cubic NiTi2S4 [Fd-3m, no. 227] was studied in r²SCAN, where its states at the Fermi level per eV per atom of its element (Ni 3d) equals 0.52, its states at the Fermi level per eV per atom of its element (Ti 3d) equals 0.43 and its states at the Fermi level per eV per atom of its element (S 3p) equals 0.071.
Within r²SCAN, hexagonal Ti2CBi [P6_3/mmc, no. 194] is found to have a states at the Fermi level per eV per atom of its element (Ti 3d) of 1.24, a states at the Fermi level per eV per atom of its element (C 2p) of 0.052, a states at the Fermi level per eV per atom of its element (Bi 6s) of 0.020 and a states at the Fermi level per eV per atom of its element (Bi 6p) of 0.37.
Within r²SCAN, tetragonal CaHf2Pd3 [P4/mmm, no. 123] is found to have a states at the Fermi level per eV per atom of its element (Ca 3d) of 0.50, a states at the Fermi level per eV per atom of its element (Hf 5d) of 0.88 and a states at the Fermi level per eV per atom of its element (Pd 4d) of 0.18.
Within r²SCAN, orthorhombic SrCu2AlSi [Imm2, no. 44] is found to have a states at the Fermi level per eV per atom of its element (Sr 4d) of 0.50, a states at the Fermi level per eV per atom of its element (Cu 3d) of 0.088, a states at the Fermi level per eV per atom of its element (Al 3p) of 0.31 and a states at the Fermi level per eV per atom of its element (Si 3p) of 0.36.
cubic PdIn2 [Fm-3m, no. 225] was studied in r²SCAN, where its states at the Fermi level per eV per atom of its element (Pd 4d) equals 0.17, its states at the Fermi level per eV per atom of its element (In 5s) equals 0.073 and its states at the Fermi level per eV per atom of its element (In 5p) equals 0.36.
tetragonal MgPd12Pt3 [P4/mmm, no. 123] was studied in r²SCAN, where its states at the Fermi level per eV per atom of its element (Pd 4d) equals 1.39 and its states at the Fermi level per eV per atom of its element (Pt 5d) equals 1.69.
Within r²SCAN, orthorhombic Rh2SnBi [Pmc2_1, no. 26] is found to have a states at the Fermi level per eV per atom of its element (Rh 4d) of 0.22, a states at the Fermi level per eV per atom of its element (Sn 5s) of 0.025, a states at the Fermi level per eV per atom of its element (Sn 5p) of 0.14, a states at the Fermi level per eV per atom of its element (Bi 6s) of 0.026 and a states at the Fermi level per eV per atom of its element (Bi 6p) of 0.16.
Within r²SCAN, Ce2AlGe6 [C2/m] is found to have a states at the Fermi level per eV per atom of its element (Ce 5d) of 0.40, a states at the Fermi level per eV per atom of its element (Ce 4f) of 0.65, a states at the Fermi level per eV per atom of its element (Al 3p) of 0.073, a states at the Fermi level per eV per atom of its element (Ge 4s) of 0.042 and a states at the Fermi level per eV per atom of its element (Ge 4p) of 0.14.
YZrCu3 [Cmcm] was studied in r²SCAN, where its states at the Fermi level per eV per atom of its element (Y 4d) equals 0.87, its states at the Fermi level per eV per atom of its element (Zr 4d) equals 1.47 and its states at the Fermi level per eV per atom of its element (Cu 3d) equals 0.098.
Within r²SCAN, tetragonal Sr2Cu4AgGe3 [P-4m2, no. 115] is found to have a states at the Fermi level per eV per atom of its element (Sr 4d) of 0.39, a states at the Fermi level per eV per atom of its element (Cu 3d) of 0.13, a states at the Fermi level per eV per atom of its element (Ag 4d) of 0.056, a states at the Fermi level per eV per atom of its element (Ge 4s) of 0.024 and a states at the Fermi level per eV per atom of its element (Ge 4p) of 0.59.
Within r²SCAN, tetragonal AuSn [I4/mmm, no. 139] is found to have a states at the Fermi level per eV per atom of its element (Au 5d) of 0.091, a states at the Fermi level per eV per atom of its element (Sn 5s) of 0.076 and a states at the Fermi level per eV per atom of its element (Sn 5p) of 0.57.
orthorhombic MnIn2F5 [Pbcn, no. 60] was studied in r2SCAN+U, where its states at the Fermi level per eV per atom of its element (Mn 3d) equals 0.015, its states at the Fermi level per eV per atom of its element (In 5s) equals 0.55, its states at the Fermi level per eV per atom of its element (In 5p) equals 0.076 and its states at the Fermi level per eV per atom of its element (F 2p) equals 0.053.
monoclinic Nb2Te [C2/m, no. 12] was studied in r²SCAN, where its states at the Fermi level per eV per atom of its element (Nb 4d) equals 0.65, its states at the Fermi level per eV per atom of its element (Te 5s) equals 0.015 and its states at the Fermi level per eV per atom of its element (Te 5p) equals 0.14.
hexagonal Ti4CuZnN2 [P-6m2, no. 187] was studied in r²SCAN, where its states at the Fermi level per eV per atom of its element (Ti 3d) equals 0.75, its states at the Fermi level per eV per atom of its element (Cu 3d) equals 0.17, its states at the Fermi level per eV per atom of its element (Zn 3d) equals 0.022 and its states at the Fermi level per eV per atom of its element (N 2p) equals 0.054.
Within r²SCAN, tetragonal Ba2Pt4Ge3As [P-4m2, no. 115] is found to have a states at the Fermi level per eV per atom of its element (Ba 5d) of 0.45, a states at the Fermi level per eV per atom of its element (Pt 5d) of 0.34, a states at the Fermi level per eV per atom of its element (Ge 4s) of 0.058, a states at the Fermi level per eV per atom of its element (Ge 4p) of 0.58, a states at the Fermi level per eV per atom of its element (As 4s) of 0.032 and a states at the Fermi level per eV per atom of its element (As 4p) of 0.28.
monoclinic Ba2Zn2Sb3 [C2/m, no. 12] was studied in r2SCAN+rVV10, where its states at the Fermi level per eV per atom of its element (Ba 5d) equals 0.021, its states at the Fermi level per eV per atom of its element (Zn 3d) equals 0.001, its states at the Fermi level per eV per atom of its element (Sb 5s) equals 0.001 and its states at the Fermi level per eV per atom of its element (Sb 5p) equals 0.028.
Within r²SCAN, Y2Rh3IrGa4 [P-4m2] is found to have a states at the Fermi level per eV per atom of its element (Y 4d) of 0.55, a states at the Fermi level per eV per atom of its element (Rh 4d) of 0.39, a states at the Fermi level per eV per atom of its element (Ir 5d) of 0.22, a states at the Fermi level per eV per atom of its element (Ga 4s) of 0.043 and a states at the Fermi level per eV per atom of its element (Ga 4p) of 0.35.
orthorhombic FeNi12Rh5 [Cmmm, no. 65] was studied in r²SCAN, where its states at the Fermi level per eV per atom of its element (Fe 3d) equals 0.40, its states at the Fermi level per eV per atom of its element (Ni 3d) equals 0.83 and its states at the Fermi level per eV per atom of its element (Rh 4d) equals 0.80.
monoclinic Mg2AgZnGa [P2_1/m, no. 11] was studied in r²SCAN, where its states at the Fermi level per eV per atom of its element (Ag 4d) equals 0.030, its states at the Fermi level per eV per atom of its element (Zn 3d) equals 0.006, its states at the Fermi level per eV per atom of its element (Ga 4s) equals 0.070 and its states at the Fermi level per eV per atom of its element (Ga 4p) equals 0.37.
Within r²SCAN, Sc6As2TeS3 [C2/m] is found to have a states at the Fermi level per eV per atom of its element (Sc 3d) of 0.68, a states at the Fermi level per eV per atom of its element (As 4s) of 0.003, a states at the Fermi level per eV per atom of its element (As 4p) of 0.067, a states at the Fermi level per eV per atom of its element (Te 5s) of 0.003, a states at the Fermi level per eV per atom of its element (Te 5p) of 0.070 and a states at the Fermi level per eV per atom of its element (S 3p) of 0.040.
Within r²SCAN, MAB phase manganese aluminium boride is found to have a states at the Fermi level per eV per atom of its element (Mn 3d) of 0.66, a states at the Fermi level per eV per atom of its element (Al 3p) of 0.13 and a states at the Fermi level per eV per atom of its element (B 2p) of 0.099.
cubic TaCoIrZn [F-43m, no. 216] was studied in r²SCAN, where its states at the Fermi level per eV per atom of its element (Ta 5d) equals 0.42, its states at the Fermi level per eV per atom of its element (Co 3d) equals 0.28, its states at the Fermi level per eV per atom of its element (Ir 5d) equals 0.23 and its states at the Fermi level per eV per atom of its element (Zn 3d) equals 0.009.
Within r²SCAN, tetragonal LaPt3As [P4/nmm, no. 129] is found to have a states at the Fermi level per eV per atom of its element (La 5d) of 0.40, a states at the Fermi level per eV per atom of its element (La 4f) of 0.061, a states at the Fermi level per eV per atom of its element (Pt 5d) of 0.23, a states at the Fermi level per eV per atom of its element (As 4s) of 0.033 and a states at the Fermi level per eV per atom of its element (As 4p) of 0.24.
Within r²SCAN, Y6MgIn3 [P21/m] is found to have a states at the Fermi level per eV per atom of its element (Y 4d) of 0.94, a states at the Fermi level per eV per atom of its element (In 5s) of 0.016 and a states at the Fermi level per eV per atom of its element (In 5p) of 0.33.
Within r²SCAN, orthorhombic ScTiCo2Sb2 [Pmn2_1, no. 31] is found to have a states at the Fermi level per eV per atom of its element (Sc 3d) of 1.12, a states at the Fermi level per eV per atom of its element (Ti 3d) of 1.11, a states at the Fermi level per eV per atom of its element (Co 3d) of 1.24, a states at the Fermi level per eV per atom of its element (Sb 5s) of 0.010 and a states at the Fermi level per eV per atom of its element (Sb 5p) of 0.40.
Within r2SCAN+rVV10, tetragonal ordered Ta2Se0.5S0.5 [P4mm, no. 99] is found to have a states at the Fermi level per eV per atom of its element (Ta 5d) of 0.76, a states at the Fermi level per eV per atom of its element (Se 4p) of 0.11 and a states at the Fermi level per eV per atom of its element (S 3p) of 0.12.
monoclinic WNi4P16 [C2/c, no. 15] was studied in r²SCAN, where its states at the Fermi level per eV per atom of its element (W 5d) equals 0.39, its states at the Fermi level per eV per atom of its element (Ni 3d) equals 0.62 and its states at the Fermi level per eV per atom of its element (P 3p) equals 0.23.
VAu7 [Fm-3m] was studied in r²SCAN, where its states at the Fermi level per eV per atom of its element (V 3d) equals 1.66 and its states at the Fermi level per eV per atom of its element (Au 5d) equals 0.089.
Within r²SCAN, monoclinic Pd2AuBi2 [C2/m, no. 12] is found to have a states at the Fermi level per eV per atom of its element (Pd 4d) of 0.24, a states at the Fermi level per eV per atom of its element (Au 5d) of 0.11, a states at the Fermi level per eV per atom of its element (Bi 6s) of 0.042 and a states at the Fermi level per eV per atom of its element (Bi 6p) of 0.62.
Within r²SCAN, cubic CuMgCr4Se8 [F-43m, no. 216] is found to have a states at the Fermi level per eV per atom of its element (Cu 3d) of 0.66, a states at the Fermi level per eV per atom of its element (Cr 3d) of 0.23 and a states at the Fermi level per eV per atom of its element (Se 4p) of 0.44.
Within r²SCAN, tetragonal Ba2CuIO6 [I4/mmm, no. 139] is found to have a states at the Fermi level per eV per atom of its element (Ba 5d) of 0.001, a states at the Fermi level per eV per atom of its element (Cu 3d) of 0.84, a states at the Fermi level per eV per atom of its element (I 5p) of 0.011 and a states at the Fermi level per eV per atom of its element (O 2p) of 0.048.
hexagonal CaLa5Sn3 [P6_3/mcm, no. 193] was studied in r²SCAN, where its states at the Fermi level per eV per atom of its element (Ca 3d) equals 0.33, its states at the Fermi level per eV per atom of its element (La 5d) equals 0.68, its states at the Fermi level per eV per atom of its element (La 4f) equals 0.077, its states at the Fermi level per eV per atom of its element (Sn 5s) equals 0.016 and its states at the Fermi level per eV per atom of its element (Sn 5p) equals 0.16.